Compound & Symmetry & Method & Result \\
\hline
VNi4Zn3 & P4/mmm & r²SCAN & mean Bader basin volume (V) 10.1 Å³; mean Bader basin volume (Ni) 12.3 Å³; mean Bader basin volume (Zn) 11.1 Å³ \\
KLiThSe3 & Cmcm & r²SCAN+rVV10 & mean Bader basin volume (K) 22.2 Å³; mean Bader basin volume (Li) 3.5 Å³; mean Bader basin volume (Th) 22.1 Å³; mean Bader basin volume (Se) 40.2 Å³ \\
Nb₃Al₂C & P4₁32, no. 213 & r²SCAN & mean Bader basin volume (Nb) 15.5 Å³; mean Bader basin volume (Al) 15.7 Å³; mean Bader basin volume (C) 11.4 Å³ \\
MnRhPtZn & F4̄3m, no. 216 & r²SCAN & mean Bader basin volume (Mn) 9.9 Å³; mean Bader basin volume (Rh) 16.5 Å³; mean Bader basin volume (Pt) 19.2 Å³; mean Bader basin volume (Zn) 10.4 Å³ \\
MnFeIr₄Ga₂ & P4/mmm, no. 123 & r²SCAN & mean Bader basin volume (Mn) 9.2 Å³; mean Bader basin volume (Fe) 9.2 Å³; mean Bader basin volume (Ir) 18.0 Å³; mean Bader basin volume (Ga) 9.9 Å³ \\
Sr₂Pd₄Ge₃Si & P4̄m2, no. 115 & r²SCAN & mean Bader basin volume (Sr) 17.9 Å³; mean Bader basin volume (Pd) 21.3 Å³; mean Bader basin volume (Ge) 18.8 Å³; mean Bader basin volume (Si) 17.1 Å³ \\
Gd(SH)S & P21/m & r²SCAN & mean Bader basin volume (Gd) 16.9 Å³; mean Bader basin volume (H) 6.0 Å³; mean Bader basin volume (S) 28.0 Å³ \\
TlBa₂LaSe₄ & P2/m, no. 10 & r²SCAN+rVV10 & mean Bader basin volume (Tl) 30.8 Å³; mean Bader basin volume (Ba) 28.2 Å³; mean Bader basin volume (La) 23.4 Å³; mean Bader basin volume (Se) 39.2 Å³ \\